DFT results

Task: estimate the r²SCAN result for Sn3Ca4Sr3N2 [#65].
Answer: permittivity at 633 nm (ε1) 11 and permittivity at 633 nm (ε2) 14

Q: What does r²SCAN give for GaCu3Y2 [#69]?
A: The permittivity at 633 nm (ε1) is -12 and the permittivity at 633 nm (ε2) is 9.1.

Task: estimate the r²SCAN result for AlPdHo [#62].
Answer: permittivity at 633 nm (ε1) -3.7 and permittivity at 633 nm (ε2) 18

Q: What does r²SCAN give for Zr3MgAs4 [#65]?
A: The permittivity at 633 nm (ε1) is 2.7 and the permittivity at 633 nm (ε2) is 16.

Task: estimate the r²SCAN result for ordered BaMg0.5Zn0.5 [#225].
Answer: permittivity at 633 nm (ε1) -2.4 and permittivity at 633 nm (ε2) 14

Q: What does r²SCAN give for Pt5Zn4Al [P4/mmm]?
A: The permittivity at 633 nm (ε1) is -5.7 and the permittivity at 633 nm (ε2) is 13.

Task: estimate the r²SCAN result for Al15Cu2Pt3La5 [#107].
Answer: permittivity at 633 nm (ε1) -4.3 and permittivity at 633 nm (ε2) 22

Task: estimate the r²SCAN result for GaNbPd2 [#123].
Answer: permittivity at 633 nm (ε1) -6.3 and permittivity at 633 nm (ε2) 16

Q: What does r²SCAN give for Pt3NiLa2P4 [#115]?
A: The permittivity at 633 nm (ε1) is 4.4 and the permittivity at 633 nm (ε2) is 14.

Q: What does r²SCAN give for Au5Cu6Si [#71]?
A: The permittivity at 633 nm (ε1) is -13 and the permittivity at 633 nm (ε2) is 9.5.

Q: What does r²SCAN give for CoFeYB2 [#119]?
A: The permittivity at 633 nm (ε1) is 1.7 and the permittivity at 633 nm (ε2) is 14.

Q: What does r²SCAN give for ScTi2AlN [P4/mmm]?
A: The permittivity at 633 nm (ε1) is 9.0 and the permittivity at 633 nm (ε2) is 20.

Task: estimate the r2SCAN+rVV10 result for Th4GeAsTe2 [#10].
Answer: permittivity at 633 nm (ε1) 1.9 and permittivity at 633 nm (ε2) 4.2

Q: What does r²SCAN give for NbVIr6 [P-6m2]?
A: The permittivity at 633 nm (ε1) is 14 and the permittivity at 633 nm (ε2) is 45.

Q: What does r²SCAN give for MoNd2C2 [#136]?
A: The permittivity at 633 nm (ε1) is 2.6 and the permittivity at 633 nm (ε2) is 15.

Task: estimate the r²SCAN result for SnIn6Zn [#12].
Answer: permittivity at 633 nm (ε1) -43 and permittivity at 633 nm (ε2) 20

Q: What does r²SCAN give for Zn2CuNiLa [#44]?
A: The permittivity at 633 nm (ε1) is -11 and the permittivity at 633 nm (ε2) is 17.

Task: estimate the r²SCAN result for InNi6Mn [#123].
Answer: permittivity at 633 nm (ε1) -10 and permittivity at 633 nm (ε2) 28

Task: estimate the r²SCAN result for RuMoLaP2 [#119].
Answer: permittivity at 633 nm (ε1) 6.8 and permittivity at 633 nm (ε2) 16

Task: estimate the r²SCAN result for CsCl-type AuTm [#221].
Answer: permittivity at 633 nm (ε1) -6.1 and permittivity at 633 nm (ε2) 5.1

Task: estimate the r²SCAN result for ZrHf3C2Sb2 [#156].
Answer: permittivity at 633 nm (ε1) -4.8 and permittivity at 633 nm (ε2) 20

Task: estimate the r2SCAN+rVV10 result for RuEuB [#129].
Answer: permittivity at 633 nm (ε1) 4.0 and permittivity at 633 nm (ε2) 6.6

Task: estimate the r²SCAN result for Ga5MoHf2 [#139].
Answer: permittivity at 633 nm (ε1) -2.3 and permittivity at 633 nm (ε2) 23

Task: estimate the r²SCAN result for Zn4Ni5W [#123].
Answer: permittivity at 633 nm (ε1) -6.9 and permittivity at 633 nm (ε2) 19